* TlRe3S4Cl2 [P-1]: r2SCAN+rVV10 gap slope with pressure -81.4 meV/GPa, computed gap slope with log volume 1.88 eV, computed least direct gap slope with log volume 1.86 eV, hydrostatic bulk modulus 23.0 GPa
* monoclinic RbNaCdO2 [C2/m, monoclinic]: r2SCAN meta-GGA shear modulus 21 GPa, Young's modulus 53 GPa